Ni2TmGe2 (space group I4/mmm) by r2SCAN → E_above_hull 0.0 meV atom⁻¹, electronic density of states at the Fermi level N(E_F) 0.59 per eV per atom, band value of the electronic specific heat coefficient 7.00 mJ/(mol K²), crystallographic density D_x 9.23 g/cm^3
Hg2MoF5 (space group C2/m) by r2SCAN+U → E_above_hull 101 meV atom⁻¹, electronic density of states at the Fermi level N(E_F) 0.18 per eV per atom, band value of the electronic specific heat coefficient 3.44 mJ/(mol K²), crystallographic density D_x 6.66 g/cm^3, SOC-corrected formation energy -1.969 eV per atom
Mg8PdCu2 (space group Immm) by r2SCAN → E_above_hull 62 meV atom⁻¹, atomisation energy per atom 2.47 eV per atom, electronic density of states at the Fermi level N(E_F) 0.34 per eV per atom, band value of the electronic specific heat coefficient 8.7 mJ/(mol K²), crystallographic density D_x 3.52 g/cm^3
RuMnYGe2 (space group I-4m2) by r2SCAN → E_above_hull 0.0 meV atom⁻¹, atomisation energy per atom 4.96 eV per atom, electronic density of states at the Fermi level N(E_F) 0.30 per eV per atom, band value of the electronic specific heat coefficient 3.50 mJ/(mol K²), crystallographic density D_x 7.45 g/cm^3